Compound & Space group & System & Theory & Remark & Result \\
\hline
Ba$_{3}$P$_{3}$N$_{7}$ & P2/c & positive charge carriers (holes) & r2SCAN with spin–orbit coupling & - & Seebeck coefficient α for a doping density of 1e+18/cm³ at room temperature 655 μV/K; Seebeck coefficient α for a doping density of 1e+19/cm³ at room temperature 457 μV/K; Seebeck coefficient α for a doping density of 1e+20/cm³ at room temperature 261 μV/K; Seebeck coefficient α for a doping density of 1e+21/cm³ at room temperature 81 μV/K \\
Cs$_{5}$Nb$_{2}$S$_{4}$Cl$_{9}$ & Immm & electron carriers & r2SCAN with spin–orbit coupling & The electrons are so heavy that they may hop rather than move in bands, which the calculation assumes & Seebeck coefficient α for a doping density of 1e+18/cm³ at room temperature -701 μV/K; Seebeck coefficient α for a doping density of 1e+19/cm³ at room temperature -502 μV/K; Seebeck coefficient α for a doping density of 1e+20/cm³ at room temperature -302 μV/K; Seebeck coefficient α for a doping density of 1e+21/cm³ at room temperature -93 μV/K \\
monoclinic RbTaO$_{3}$ & C2/m & electron carriers & r2SCAN with spin–orbit coupling & The electrons are so heavy that they may hop rather than move in bands, which the calculation assumes & Seebeck coefficient α for a doping density of 1e+18/cm³ at room temperature -661 μV/K; Seebeck coefficient α for a doping density of 1e+19/cm³ at room temperature -463 μV/K; Seebeck coefficient α for a doping density of 1e+20/cm³ at room temperature -266 μV/K; Seebeck coefficient α for a doping density of 1e+21/cm³ at room temperature -73 μV/K \\
BaCu2S2 & I4/mmm & holes & r2SCAN with spin–orbit coupling & The undoped crystal's own electrons and holes change the coefficient by 10 μV/K or more up to 10¹⁸ per cm³ at 600 K and up to 10¹⁹ at 900 K, and the second set's often at heavier doping and lower temperature too. Those values, of which some even have their sign reversed, hang on the gap, and on giving electrons and holes the same relaxation time. r2SCAN usually makes a gap too narrow. HSE06 gives these bands a gap of 1.45 eV & Seebeck coefficient α for a doping density of 1e+18/cm³ at room temperature 684 μV/K; Seebeck coefficient α for a doping density of 1e+19/cm³ at room temperature 487 μV/K; Seebeck coefficient α for a doping density of 1e+20/cm³ at room temperature 295 μV/K; Seebeck coefficient α for a doping density of 1e+21/cm³ at room temperature 131 μV/K \\
Mo$_{2}$TeSe$_{2}$S & P3m1 & positive charge carriers (holes) & r2SCAN with spin–orbit coupling & The undoped crystal's own electrons and holes change the coefficient by 10 μV/K or more up to 10²⁰ per cm³ at 300 K, up to 10²⁰ at 600 K and up to 10²¹ at 900 K, and the second set's often at heavier doping and lower temperature too. Those values hang on the overlap, and on giving electrons and holes the same relaxation time. r2SCAN can close a real gap. HSE06 gives these bands no gap & Seebeck coefficient α for a doping density of 1e+18/cm³ at room temperature 25 μV/K; Seebeck coefficient α for a doping density of 1e+19/cm³ at room temperature 29 μV/K; Seebeck coefficient α for a doping density of 1e+20/cm³ at room temperature 57 μV/K; Seebeck coefficient α for a doping density of 1e+21/cm³ at room temperature 23 μV/K \\
scheelite-type NdAsO$_{4}$ & - & electron carriers & r2SCAN with spin–orbit coupling & - & Seebeck coefficient α for a doping density of 1e+18/cm³ at room temperature -494 μV/K; Seebeck coefficient α for a doping density of 1e+19/cm³ at room temperature -314 μV/K; Seebeck coefficient α for a doping density of 1e+20/cm³ at room temperature -201 μV/K; Seebeck coefficient α for a doping density of 1e+21/cm³ at room temperature -94 μV/K \\
rutile ZnF2 & P42/mnm & electrons & HSE06 with spin–orbit coupling & - & Seebeck coefficient α for a doping density of 1e+18/cm³ at room temperature -392 μV/K; Seebeck coefficient α for a doping density of 1e+19/cm³ at room temperature -203 μV/K; Seebeck coefficient α for a doping density of 1e+20/cm³ at room temperature -63 μV/K \\
plumboselite (Pb$_{3}$O$_{2}$(SeO$_{3}$)) & - & electron carriers & r2SCAN with spin–orbit coupling & - & Seebeck coefficient α for a doping density of 1e+18/cm³ at room temperature -436 μV/K; Seebeck coefficient α for a doping density of 1e+19/cm³ at room temperature -248 μV/K; Seebeck coefficient α for a doping density of 1e+20/cm³ at room temperature -125 μV/K; Seebeck coefficient α for a doping density of 1e+21/cm³ at room temperature -69 μV/K \\
Li$_{2}$TaNbO$_{6}$ (lithium tantalum niobium oxide) & P4mm & electron carriers & r2SCAN with spin–orbit coupling & - & Seebeck coefficient α for a doping density of 1e+18/cm³ at room temperature -544 μV/K; Seebeck coefficient α for a doping density of 1e+19/cm³ at room temperature -347 μV/K; Seebeck coefficient α for a doping density of 1e+20/cm³ at room temperature -160 μV/K; Seebeck coefficient α for a doping density of 1e+21/cm³ at room temperature -27 μV/K \\
La$_{2}$Mo$_{2}$O$_{9}$ (lanthanum molybdenum oxide) & P1 & electron carriers & HSE06 with spin–orbit coupling & The electrons are so heavy that they may hop rather than move in bands, which the calculation assumes & Seebeck coefficient α for a doping density of 1e+18/cm³ at room temperature -696 μV/K; Seebeck coefficient α for a doping density of 1e+19/cm³ at room temperature -498 μV/K; Seebeck coefficient α for a doping density of 1e+20/cm³ at room temperature -300 μV/K; Seebeck coefficient α for a doping density of 1e+21/cm³ at room temperature -99 μV/K \\
CuAu-ordered InAlAs2 & P-4m2 & electrons & r2SCAN with spin–orbit coupling & - & Seebeck coefficient α for a doping density of 1e+18/cm³ at room temperature -201 μV/K; Seebeck coefficient α for a doping density of 1e+19/cm³ at room temperature -67 μV/K; Seebeck coefficient α for a doping density of 1e+20/cm³ at room temperature -47 μV/K \\
PbS (lead sulfide) & Pnma & positive charge carriers (holes) & r2SCAN with spin–orbit coupling & The undoped crystal's own electrons and holes change the coefficient by 10 μV/K or more up to 10¹⁸ per cm³ at 900 K, and the second set's often at heavier doping and lower temperature too. Those values hang on the gap, and on giving electrons and holes the same relaxation time. r2SCAN usually makes a gap too narrow. HSE06 gives these bands a gap of 1.31 eV & Seebeck coefficient α for a doping density of 1e+18/cm³ at room temperature 455 μV/K; Seebeck coefficient α for a doping density of 1e+19/cm³ at room temperature 264 μV/K; Seebeck coefficient α for a doping density of 1e+20/cm³ at room temperature 118 μV/K; Seebeck coefficient α for a doping density of 1e+21/cm³ at room temperature 57 μV/K \\
CuHg$_{2}$AlS$_{4}$ (copper mercury aluminum sulfide) & I$\bar{4}$ & electron carriers & HSE06 with spin–orbit coupling & - & Seebeck coefficient α for a doping density of 1e+18/cm³ at room temperature -264 μV/K; Seebeck coefficient α for a doping density of 1e+19/cm³ at room temperature -101 μV/K; Seebeck coefficient α for a doping density of 1e+20/cm³ at room temperature -28 μV/K \\
ordered Mg$_{0.2}$Cd$_{0.8}$O & I$\bar{4}$ & electron carriers & r2SCAN with spin–orbit coupling & The undoped crystal's own electrons and holes change the coefficient by 10 μV/K or more up to 10¹⁸ per cm³ at 900 K, and the second set's often at heavier doping and lower temperature too. Those values hang on the gap, and on giving electrons and holes the same relaxation time. r2SCAN usually makes a gap too narrow. HSE06 gives these bands a gap of 1.62 eV & Seebeck coefficient α for a doping density of 1e+18/cm³ at room temperature -259 μV/K; Seebeck coefficient α for a doping density of 1e+19/cm³ at room temperature -100 μV/K; Seebeck coefficient α for a doping density of 1e+20/cm³ at room temperature -30 μV/K \\
SrCa$_{2}$As$_{2}$ (strontium calcium arsenide) & P$\bar{3}$m1 & positive charge carriers (holes) & r2SCAN with spin–orbit coupling & - & Seebeck coefficient α for a doping density of 1e+18/cm³ at room temperature 524 μV/K; Seebeck coefficient α for a doping density of 1e+19/cm³ at room temperature 328 μV/K; Seebeck coefficient α for a doping density of 1e+20/cm³ at room temperature 149 μV/K; Seebeck coefficient α for a doping density of 1e+21/cm³ at room temperature 56 μV/K \\
LiY$_{3}$Si$_{2}$O$_{8}$F$_{2}$ & C2/c & electron carriers & HSE06 with spin–orbit coupling & - & Seebeck coefficient α for a doping density of 1e+18/cm³ at room temperature -451 μV/K; Seebeck coefficient α for a doping density of 1e+19/cm³ at room temperature -258 μV/K; Seebeck coefficient α for a doping density of 1e+20/cm³ at room temperature -95 μV/K \\
YCuOS & P4/nmm & positive charge carriers (holes) & HSE06 with spin–orbit coupling & - & Seebeck coefficient α for a doping density of 1e+18/cm³ at room temperature 603 μV/K; Seebeck coefficient α for a doping density of 1e+19/cm³ at room temperature 406 μV/K; Seebeck coefficient α for a doping density of 1e+20/cm³ at room temperature 216 μV/K; Seebeck coefficient α for a doping density of 1e+21/cm³ at room temperature 72 μV/K \\
Ba$_{2}$Nb$_{2}$O$_{7}$ (barium niobium oxide) & C2/m & positive charge carriers (holes) & HSE06 with spin–orbit coupling & - & Seebeck coefficient α for a doping density of 1e+18/cm³ at room temperature 685 μV/K; Seebeck coefficient α for a doping density of 1e+19/cm³ at room temperature 487 μV/K; Seebeck coefficient α for a doping density of 1e+20/cm³ at room temperature 291 μV/K; Seebeck coefficient α for a doping density of 1e+21/cm³ at room temperature 110 μV/K \\
Li$_{2}$Pt(OH)$_{6}$ & P$\bar{3}$ & electron carriers & r2SCAN with spin–orbit coupling & - & Seebeck coefficient α for a doping density of 1e+18/cm³ at room temperature -666 μV/K; Seebeck coefficient α for a doping density of 1e+19/cm³ at room temperature -468 μV/K; Seebeck coefficient α for a doping density of 1e+20/cm³ at room temperature -273 μV/K; Seebeck coefficient α for a doping density of 1e+21/cm³ at room temperature -101 μV/K \\
La$_{3}$AgSiS$_{7}$ & P6$_{3}$ & positive charge carriers (holes) & r2SCAN with spin–orbit coupling & - & Seebeck coefficient α for a doping density of 1e+18/cm³ at room temperature 621 μV/K; Seebeck coefficient α for a doping density of 1e+19/cm³ at room temperature 424 μV/K; Seebeck coefficient α for a doping density of 1e+20/cm³ at room temperature 238 μV/K; Seebeck coefficient α for a doping density of 1e+21/cm³ at room temperature 81 μV/K \\
ScSnNbO$_{6}$ (scandium tin niobium oxide) & P4$_{2}$nm & electron carriers & r2SCAN with spin–orbit coupling & - & Seebeck coefficient α for a doping density of 1e+18/cm³ at room temperature -530 μV/K; Seebeck coefficient α for a doping density of 1e+19/cm³ at room temperature -333 μV/K; Seebeck coefficient α for a doping density of 1e+20/cm³ at room temperature -154 μV/K; Seebeck coefficient α for a doping density of 1e+21/cm³ at room temperature -46 μV/K \\
monoclinic Dy$_{2}$O$_{3}$ & - & electron carriers & r2SCAN with spin–orbit coupling & - & Seebeck coefficient α for a doping density of 1e+18/cm³ at room temperature -503 μV/K; Seebeck coefficient α for a doping density of 1e+19/cm³ at room temperature -308 μV/K; Seebeck coefficient α for a doping density of 1e+20/cm³ at room temperature -133 μV/K; Seebeck coefficient α for a doping density of 1e+21/cm³ at room temperature -47 μV/K \\
ordered Cd$_{0.5}$Zn$_{0.5}$Se & Cm & positive charge carriers (holes) & r2SCAN with spin–orbit coupling & - & Seebeck coefficient α for a doping density of 1e+18/cm³ at room temperature 471 μV/K; Seebeck coefficient α for a doping density of 1e+19/cm³ at room temperature 284 μV/K; Seebeck coefficient α for a doping density of 1e+20/cm³ at room temperature 135 μV/K; Seebeck coefficient α for a doping density of 1e+21/cm³ at room temperature 47 μV/K \\
rock-salt CsBr & - & electron carriers & r2SCAN with spin–orbit coupling & - & Seebeck coefficient α for a doping density of 1e+18/cm³ at room temperature -370 μV/K; Seebeck coefficient α for a doping density of 1e+19/cm³ at room temperature -183 μV/K; Seebeck coefficient α for a doping density of 1e+20/cm³ at room temperature -54 μV/K \\